zircon-type terbium chromate(V) was studied in r2SCAN+U, where its unit cell volume (Z = 4) equals 318.7 Å³.

Within GGA-PBEsol, RhNiIn2 (P4/mmm, #123) is found to have a unit cell volume of 62.80 Å³ and a number of formula units Z of 1.

Within HSE06+D3, sodium aluminum fluoride (Na3AlF6) (P2_1/c, #14) is found to have a unit cell volume of 226.6 Å³ and a number of formula units Z of 2.

Within r²SCAN, CaLaPd6B (F-43m, #216) is found to have a unit cell volume (Z = 4) of 598.3 Å³.

theta-TaN (P-6m2) was studied in LDA, where its unit cell volume (Z = 1) equals 20.72 Å³.

Nb5GaP2 (I4/mcm) was studied in r²SCAN, where its unit cell volume equals 510.7 Å³ and its number of atoms in the cell equals 32.

Within PET-OMAD-S (machine-learned potential), RbLiMgS2 (I-4m2, #119) is found to have a unit cell volume (10 atoms) of 226.9 Å³.

Ca3Pu2Pb3 (P63/mcm) was studied in r2SCAN+rVV10, where its unit cell volume equals 502.7 Å³ and its number of atoms in the cell equals 16.

Within GGA-PBEsol, SnGeO4 (Cmmm, #65) is found to have a unit cell volume of 129.5 Å³ and a number of atoms in the cell of 12.

Within PET-OMAD-S (machine-learned potential), Cd3SSeTe (P3m1) is found to have a unit cell volume of 173.2 Å³ and a number of formula units Z of 1.

Within BEEF-vdW, Ni9In2Sb (P-3m1, #164) is found to have a unit cell volume of 158.8 Å³, a number of formula units Z of 1 and a volume per atom of 13.24 Å³.

Within mBEEF, IrPt4 (I4/m, #87) is found to have a unit cell volume of 143.9 Å³, a number of formula units Z of 2 and a volume per atom of 14.39 Å³.

WMoSiGe3 (Amm2, #38) was studied in LDA, where its unit cell volume (12 atoms) equals 170.6 Å³.

Mg4Cu3AgSb4 (P-43m, #215) was studied in GGA-PBEsol, where its unit cell volume equals 243.6 Å³ and its number of atoms in the cell equals 12.

Cs3Li3Sb2 (R-3m, #166) was studied in HSE06, where its unit cell volume (hexagonal axes) equals 958.4 Å³ and its number of atoms in the cell equals 24.

BaCaSn2O6 (Fm-3m, #225) was studied in rigid-ion Morse (force field), where its unit cell volume equals 540.9 Å³ and its number of formula units Z equals 4.